First-principles data

Task: estimate the DFT-r2SCAN result for TiNbC (Cm).
Answer: average distance from Nb to its 3 nearest neighbors 2.177 Å and average distance from Ti to its 3 nearest neighbors 2.140 Å